Computed values

Q: What does vdW-DF-C09 give for Ag2BC2 [I4/mmm]?
A: The computed energy band gap is 0.00 eV.